Simulation summary

compound  space group  functional  formation energy from the elements [eV atom⁻¹]
MoNbSeTe3  P3m1  rVV10  -0.38